Calculated properties

compound, space group, system, method, remark, result
cubic GaP (100) with a hexagonal GaN (11-20) overlayer, -, -, r2SCAN+rVV10 with HSE06 band edges, -, valence band offset (GaN relative to GaP) -0.88 eV; conduction band offset (GaN relative to GaP) 0.11 eV
Ag3ScCl6 (silver scandium chloride), R-3, -, r2SCAN shifted to the HSE06 gap, -, index of refraction at 589 nm for light polarized perpendicular to the c-axis 1.99; n_c(589 nm) 1.97
C1 Li2 N2, I4/mmm, -, r²SCAN, -, largest ω_LO among the polar modes 2215 cm⁻¹
GaN, -, "Sc migration by the vacancy mechanism, wurtzite, on Ga's site, paired with a vacancy of Ga, charge -3", RPA+ on r2SCAN's orbitals, this method missed its lab check, migration barrier in the (0 0 1) plane 2.28 eV
Ti6Ga2C, P4/mmm, -, HSE12s, -, average DOS within approximately ±0.2 eV of the Fermi level 0.681 states/eV per atom
HfMnGe, Pnma, "double counting: fixed, bands: r2scan, kelvin: 600", r2SCAN+DMFT at 600 K with a fixed double counting, -, "magnetic-ion character at the poorer band edge in DMFT, set to 0 if gapless or if a wide band determines the gap 0.00 %"
In1 Li2 S4 Sb1, P2/m, -, r²SCAN, -, NN In–S separation 2.65 Å; NN Li–S separation 2.66 Å; NN Sb–S separation 2.73 Å
Rb12PuO7, R-3, -, r2SCAN+rVV10, -, theoretical bandgap energy 0.00 eV
B1 Cl2 Cs1 O3 Zn2, R32, evaluated at temperature T = 300 K, r²SCAN, -, heat capacity at constant volume (C_v) 1.39 MJ/(m³ K)
MnVO4·H2O, C2/c, -, r2SCAN+U shifted to the HSE06 gap, -, "n (λ = 589 nm, E at 55° to c) 1.92; RI at 589 nm (along b) 2.07; n(589 nm) at 33° from the a axis 2.14"
Ca1 O11 P4, Cmce, -, r²SCAN, -, r2SCAN E_g w/o SOC 6.27 eV
Cu3GaTe4 (copper gallium telluride), I-42m, -, HSE, -, theoretical bandgap energy 0.00 eV
O6 P2 Sb1(111) slab, Cmcm, a half-occupied layer of O termination above PO, r²SCAN, -, isotropic surface stress f (tensile positive) 1.4 N/m
amorphous Si0.57N0.17H0.26 (2.455 g/cm3), -, -, r2SCAN+rVV10, a learned potential made the glass, E 119 GPa; average atomic coordination 3.79; mean bond distance 2.092 Å; formation energy E_f -0.128 eV per atom; hydrostatic stress (compression positive) 5.6 GPa
PtAu2F8 (platinum gold fluoride), P-1, -, r2SCAN+rVV10, -, formation energy relative to the convex hull 46 meV/atom; E_coh per atom 3.09 eV per atom; mass per unit volume 8.12 g cm⁻³; heat of formation with spin-orbit effects included -1.218 eV per atom
intermetallic Hf3TiPd2, P4mm, -, PET-MAD-S 1.6 (machine-learned potential), -, V/N 18.5 Å^3/atom
LiVTe2 (lithium vanadium telluride), P6_3/mmc, -, HSE, -, lowest zone-center optical phonon frequency (negative if imaginary) 35.83 cm⁻¹
intermetallic Sc3HfCd4, P4/mmm, using the Sc3HfZn4 cell parameters, r2SCAN+SOC, "doubtful: the average over energy may be far from the value at the Fermi level itself, and can even change the other way", average DOS within approximately ±0.2 eV of the Fermi level 0.891 states/eV per atom
GdC2, I4/mmm, -, r²SCAN, -, avg. Bader charge (Gd) 1.87 e; avg. Bader charge (C) -0.93 e
Ca2AgP (calcium silver phosphide), P2_1/m, -, r²SCAN, -, formation energy relative to the convex hull 105 meV/atom; E_coh per atom 3.44 eV per atom; mass per unit volume 3.79 g cm⁻³
Cs3BO3, Pbam, -, r²SCAN, -, m_e* 0.49 m₀
intermetallic TmZn5, P6_3/mmc, -, r²SCAN, -, bulk modulus B 92 GPa
HfCuZn, P31m, "Pd substituting for Cu (next to 6 Hf and 3 Zn), 1 in 9", GGA-PBEsol, -, substitution energy E_sub -0.90 eV
O8 Pb2 Te1 U1(010) slab, P2_1/c, O termination above Pb, r²SCAN, -, perpendicular relaxation of the outermost oxygen atoms away from the slab's central plane -0.36 Å
intermetallic PdAuIn2, P4/mmm, under 10 GPa, GGA-PBEsol, -, lowest zone-center optical phonon frequency (negative if imaginary) 76.96 cm⁻¹
Cd3BeTe4 (cadmium beryllium telluride), P-43m, "V_Te, at the allowed chemical potentials that minimize its formation energy", r2SCAN+rVV10 with HSE06 band edges, -, energy of formation for net charge +2 with the electron chemical potential at the VBM 0.42 eV; energy of formation for net charge +1 with the electron chemical potential at the VBM 1.53 eV; energy of formation for net charge 0 with the electron chemical potential at the VBM 1.50 eV; energy of formation for net charge -1 with the electron chemical potential at the VBM 3.52 eV; energy of formation for net charge -2 with the electron chemical potential at the VBM 4.98 eV; energy of formation for net charge -3 with the electron chemical potential at the VBM 7.86 eV
AgAlGe2O6, C2/c, electrons, r2SCAN + spin-orbit coupling, -, Seebeck coefficient at 900 K and a carrier concentration of 1e+18 cm⁻³ -524 μV K⁻¹; Seebeck coefficient at 900 K and a carrier concentration of 1e+19 cm⁻³ -327 μV K⁻¹; Seebeck coefficient at 900 K and a carrier concentration of 1e+20 cm⁻³ -147 μV K⁻¹
Al5 P3 S3, Pmm2, free holes, r2SCAN + spin-orbit coupling, -, Seebeck coefficient at 900 K and a carrier concentration of 1e+18 cm⁻³ 710 μV K⁻¹; Seebeck coefficient at 900 K and a carrier concentration of 1e+19 cm⁻³ 512 μV K⁻¹; Seebeck coefficient at 900 K and a carrier concentration of 1e+20 cm⁻³ 312 μV K⁻¹; Seebeck coefficient at 900 K and a carrier concentration of 1e+21 cm⁻³ 107 μV K⁻¹
F9 O3 V4, P1, -, r2SCAN+U, -, E_f -2.96 eV per atom
RbPbCrCl6 (rubidium lead chromium chloride), P312, -, r2SCAN+U+rVV10, -, E_f -1.56 eV per atom
hexagonal YGa2 (10-11)/cubic HfRu (110), -, -, r2SCAN+rVV10, -, work of separation 3.05 J m-2; shortest distance across the interface 2.54 Å; Φ(YGa2) − Φ(HfRu) -0.31 eV
Sr5Pa3O12 (strontium protactinium oxide), P-62m, -, r²SCAN, -, avg. Bader charge (Sr) 1.60 e; avg. Bader charge (Pa) 2.77 e; avg. Bader charge (O) -1.36 e